aluminum telluride (Al2Te3) [I4_1md, No. 109] by r²SCAN -> volume of the conventional unit cell 717.6 Å³, number of atoms in the cell 20, volume per atom 35.88 Å³